{"compound": "sigma-nickel pyrophosphate(0 1 0) surface", "system": "thickness t = 14.7 Å", "method": "HISS", "remark": "not the ground state", "surface electron affinity (EA) [eV]": 3.33}
{"compound": "Zn3SeS2", "space_group": "Cc", "system": "(13-3) surface, ending in Zn3SeS2 over Zn3SeS2, from the bulk band edges", "method": "HSE06 hybrid DFT", "surface electron affinity (EA) [eV]": 3.58}
{"compound": "Al3PAs2(1 1 0) surface", "space_group": "Cmc21", "system": "thickness t = 11.9 Å", "method": "TPSS", "surface electron affinity (EA) [eV]": 3.76}
{"compound": "iridium silicide (Ir3Si7)", "space_group": "Im-3m", "system": "(1 1 1) face, terminated by a half-occupied layer of Si, with Ir3Si3 beneath, from the bulk band edges", "method": "HSE06 hybrid DFT", "surface electron affinity (EA) [eV]": 4.10}
{"compound": "ordered CdTe0.5Se0.5(10-12) surface", "space_group": "P3m1", "system": "terminated by a half-occupied layer of Se, with Cd beneath, from the bulk band edges", "method": "r2SCAN+rVV10", "surface electron affinity (EA) [eV]": 5.55}
{"compound": "tetragonal copper cadmium germanium selenide(0 0 1) surface", "system": "terminated by a half-occupied layer of Cu, with 2 Se beneath, from the bulk band edges", "method": "r2SCAN meta-GGA", "surface electron affinity (EA) [eV]": 4.68}
{"compound": "paralstonite Ba0.5Ca0.5CO3(11-22) surface", "system": "O-terminated, with O, O and Ba3C2O4 beneath, from the bulk band edges", "method": "HSE06 hybrid DFT", "surface electron affinity (EA) [eV]": 0.47}
{"compound": "stannite Cu2CdSiTe4", "space_group": "I-42m", "system": "(100) surface, 9.1 Å film", "method": "DFT (PBEsol)", "remark": "doubtful: the cells may differ in a second way, such as a distortion that only some of them made, so their differences needn't come from the stated change", "surface electron affinity (EA) [eV]": 4.54}
{"compound": "calcium iron oxide (Ca2Fe7O11)", "space_group": "C2/m", "system": "(1 1 0) face, O-terminated, with FeO (out of FeO2) and O beneath, from the bulk band edges", "method": "HSE06 hybrid DFT", "surface electron affinity (EA) [eV]": 3.86}
{"compound": "Ba2Sr3Sb4", "space_group": "P21/c", "system": "(100) surface, ending in Sb over Ba, from the bulk band edges", "method": "HSE06 hybrid DFT", "surface electron affinity (EA) [eV]": 3.84}
{"compound": "C9H7AgBF4N7", "space_group": "P21/m", "system": "(101) surface, ending in 2 F over F, B, 4 H and 4 C, from the bulk band edges", "method": "r2SCAN+rVV10", "surface electron affinity (EA) [eV]": 4.01}
{"compound": "CsOH·3H2O", "space_group": "P21/c", "system": "(10-1) surface, ending in H over CsH, from the bulk band edges", "method": "HSE06 hybrid DFT", "surface electron affinity (EA) [eV]": 0.28}
{"compound": "K2CdSiTe4", "system": "(100) thin film, approximately 13 Å thick, indexed in the ordered unit cell, with Se on the outermost Te sites", "method": "HSE06 hybrid DFT", "electron affinity (EA) [eV]": 3.40}
{"compound": "calcium gallium nitride (Ca6GaN5)", "space_group": "P63/mcm", "system": "(0001) face, terminated by a half-occupied layer of Ca, with GaN3 beneath, from the bulk band edges", "method": "HSE06 hybrid DFT", "remark": "The ionisation energy lies outside the usual range, so it may be wrong", "surface electron affinity (EA) [eV]": 0.36}
{"compound": "zirconium titanium selenide (Zr2TiSe6)", "space_group": "P-31m", "system": "2D form, number of layers: 2", "method": "rev-vdW-DF2", "surface electron affinity (EA) [eV]": 5.48}
{"compound": "dolomite (calcium magnesium carbonate)", "system": "(0001) face, terminated by a half-occupied layer of Mg, with CO3 beneath, from the bulk band edges", "method": "r2SCAN meta-GGA", "surface electron affinity (EA) [eV]": 1.02}
{"compound": "ruthenium molybdenum sulfide (RuMo2S4)", "space_group": "P-1", "system": "(0 0 1) face, S-terminated, with S and Ru beneath, from the bulk band edges", "method": "r2SCAN meta-GGA", "surface electron affinity (EA) [eV]": 4.92}
{"compound": "Ca2CuO3", "space_group": "Immm", "system": "(101) surface, ending in Ca over O, from the bulk band edges", "method": "r2SCAN meta-GGA", "surface electron affinity (EA) [eV]": 0.84}
{"compound": "rubidium iron oxide (Rb8Fe2O7)", "space_group": "P21/c", "system": "(1 1 0) face, Rb-terminated, with O and Rb beneath, from the bulk band edges", "method": "HSE06 hybrid DFT", "surface electron affinity (EA) [eV]": -0.15}
{"compound": "rubidium chromium iodide (RbCrI3)", "space_group": "C2/c", "system": "(0 0 1) face, I-terminated, with Cr beneath, from the bulk band edges", "method": "HSE06 hybrid DFT", "surface electron affinity (EA) [eV]": 4.17}
{"compound": "copper cadmium aluminum telluride (CuCdAlTe3)", "space_group": "Cm", "system": "(0 1 0) face, thickness t = 6.5 Å", "method": "DFT (PBEsol)", "surface electron affinity (EA) [eV]": 4.36}
{"compound": "ordered GeSe0.25S0.75(0 0 1) surface", "space_group": "Pm", "system": "Se-terminated, with Ge beneath, from the bulk band edges", "method": "r2SCAN+rVV10", "surface electron affinity (EA) [eV]": 4.04}
{"compound": "sodium magnesium indium selenide (NaMg2InSe4)", "space_group": "I-42m", "system": "(1 0 0) face, thickness t = 12.5 Å", "method": "DFT (PBEsol)", "surface electron affinity (EA) [eV]": 4.27}
{"compound": "C2H20CuLi2N6O22P6(0 0 1) surface", "space_group": "P-1", "system": "terminated by H (out of LiH), with HN (out of HNO), H (out of CH), N, C (out of CH), O (out of HNO), H, Li (out of LiH) and HN beneath, from the bulk band edges", "method": "r2SCAN+rVV10", "surface electron affinity (EA) [eV]": 4.67}